Computed values

Within r2SCAN, Sc2Zn3Al (P63/mmc) is found to have an unscreened free-carrier plasma energy ħω_p of 3.78 eV, a lowest bare plasma energy over all polarisations of 3.08 eV, an energy of the lowest plasmon mode of 13.90 eV, a −ε′/ε″ (633 nm) of 0.28, a solar absorptivity of the opaque material of 39 % and a T_vis of a 10 nm film of 31 %.
Within r2SCAN, Hf4RhPd (Cmmm, orthorhombic) is found to have a Fermi-level DOS projected onto Hf 5d orbitals (per eV per Hf atom) of 0.60, a Fermi-level DOS projected onto Rh 4d orbitals (per eV per Rh atom) of 0.34 and a Fermi-level DOS projected onto Pd 4d orbitals (per eV per Pd atom) of 0.21.
Within r2SCAN, LiGeF3 (R3m, rhombohedral) is found to have an a-axis length of 5.615 Å, a crystallographic density Dx of 3.469 g/cm3 and an average nearest-neighbor distance of 1.909 Å.
Within r2SCAN, Sc2GaSn3 (I41/amd, tetragonal) is found to have an imaginary part of the dielectric constant due to interband transitions at 3 eV of 17 and an imaginary part of the dielectric constant due to interband transitions at 5 eV of 10.
BaAgAu2Si (P4/mmm, tetragonal) was studied in r2SCAN, where its second-order elastic constant C11 equals 106 GPa, its second-order elastic constant C12 equals 53.8 GPa, its second-order elastic constant C13 equals 32.7 GPa, its second-order elastic constant C33 equals 142 GPa, its second-order elastic constant C44 equals 2.6 GPa and its second-order elastic constant C66 equals 7.6 GPa.
Within r2SCAN, CrPt2Cu (P4/mmm, tetragonal) is found to have a formation energy per atom of -0.4 eV/atom.
Nb2GaC MAX phase (P63/mmc) was studied in r2SCAN+rVV10, where its crystallographic density Dx equals 7.74 g/cm3, its decomposition energy ΔEd (compound minus competing phases) equals -12 meV per atom, its crystal binding energy relative to isolated atoms equals 6.69 eV/atom and its electronic density of states at the Fermi level N(EF) equals 0.43 per eV per atom. Experimentally, it has a density of 7.73 g/cm³.
RuInGa2 (P21/c, monoclinic) was studied in r2SCAN+rVV10, where its compression modulus equals 115 GPa.
Y2InGe (Amm2, orthorhombic) (constrained to the La2InGe lattice) was studied in PBEsol, where its mean density of states in a window of roughly ±0.2 eV centred on EF equals 0.738 states/eV per atom, its avg. Fermi velocity vF equals 3.465 10⁵ m/s, its direction-averaged Drude plasma frequency equals 3.127 eV and its directionally averaged resistivity–mean free path product equals 19.57 10⁻¹⁶ Ω m².
Ba5GeBi2 (Pnma, orthorhombic) was studied in r2SCAN+rVV10, where its shear modulus G equals 15.9 GPa, its elastic modulus equals 39.4 GPa, its Poisson ratio (ν) equals 0.24, its crystallographic density Dx equals 5.84 g/cm3, its bulk modulus B equals 24.7 GPa and its universal anisotropy index (5G_V/GR + KV/KR − 6) equals 0.40.
NaV2Br6 (C2/m, monoclinic) was studied in r2SCAN+U+rVV10, where its V/N equals 27 Å^3/atom.
Within PET-MAD-S 1.6 (machine-learned potential), Sc4AsSb2Bi (P2/m, monoclinic) is found to have a compression modulus of 68 GPa.
Pr12Ni6Sb (Im-3, cubic) was studied in r2SCAN+rVV10, where its compression modulus equals 49 GPa.
Within HSE06, AuInSn2 (P4mm, tetragonal) (remark: doubtful: it relaxed to a cell whose proportions differ from the given one's by over 8%) is found to have a lowest q = 0 optical phonon frequency ν_opt (minus sign if imaginary) of 13.50 1/cm.
La4CuP4O (P2/m, monoclinic) was studied in r2SCAN+rVV10, where its V/N equals 23 Å^3/atom.
cubic double perovskite Ba2ScTaO6 was studied in r2SCAN with spin–orbit coupling, where its SOC-induced valence-band spin splitting equals 0.00 meV, its valence-band linear Rashba/Dresselhaus spin-splitting coefficient equals 0.00 eV Å, its conduction-band spin-orbit splitting ΔSO equals 0.21 eV, its spin-orbit-induced spin splitting in the conduction band equals 0.00 meV and its SOC-induced spin-splitting parameter α (conduction band) equals 0.00 eV Å.
KZnB3O6 (P-1, triclinic) was studied in r2SCAN, where its ratio of bulk modulus to shear modulus equals 1.83, its P-wave velocity VP equals 5.32 km/s, its transverse acoustic velocity equals 2.99 km/s, its Debye velocity equals 3.33 km/s, its θD equals 430 K and its minimal lattice thermal conductivity (k_min) equals 1.2 W/(m·K).
Within PBEsol, HfNbCSb (P63mc, hexagonal) is found to have a mean density of states in a window of roughly ±0.2 eV centred on EF of 0.325 states/eV per atom, a Hill-averaged shear modulus GH of 91.12 GPa, an E_VRH of 232.0 GPa, an elastic stiffness constant C11 of 254.5 GPa, an elastic stiffness constant C12 of 116.7 GPa and an elastic stiffness constant C13 of 126.4 GPa.
Sc4Pd2AgGa (R-3m, rhombohedral) was studied in r2SCAN, where its average net Bader charge per Sc atom equals 1.56 e, its average net Bader charge per Pd atom equals -1.78 e, its average net Bader charge per Ag atom equals -1.35 e and its average net Bader charge per Ga atom equals -1.31 e.
Within r2SCAN+U, Cs2UI4Cl2 (C2/m) is found to have a magnetic moment of 0.2 μB per atom.
Within r2SCAN with spin–orbit coupling, ScFe2Pd8 (C2/m, monoclinic) is found to have a magnetocrystalline anisotropy coefficient of 0.34 MJ/m³, a magneto-crystalline anisotropy energy E_MCA of 0.17 meV per magnetic atom, an anisotropy field Ba of 1.5 T, a magnetic hardness parameter √(K/(μ₀M_s²)) of 1.17, a theoretical limit of the magnetic energy product (BH)_max of 62 kJ/m³ and a μ₀M_spin of 0.56 T.
ilmenite NiTiO3 (R-3) was studied in r2SCAN, where its shear modulus G equals 92 GPa and its elastic modulus equals 239 GPa.
omega-phase Zr was studied in HSEsol, where its lowest q = 0 optical phonon frequency ν_opt (minus sign if imaginary) equals 108.8 1/cm.
Within r2SCAN, ScFeNiSi2 (I-4m2, tetragonal) is found to have a nearest-neighbour bond length d(Fe–Si) of 2.25 Å, a nearest-neighbour bond length d(Ni–Si) of 2.25 Å and a nearest-neighbour bond length d(Sc–Si) of 2.96 Å.